Calculated properties

1. Fe55B19P18Zr8 metallic glass: r2SCAN (remark: a learned potential made the glass; this method failed its lab check) κ_ph at 300 K 0.70 W m-1 K-1
2. Fe55B25Al20 metallic glass: r2SCAN (remark: a learned potential made the glass; this method failed its lab check) κ_ph at 300 K 0.83 W m-1 K-1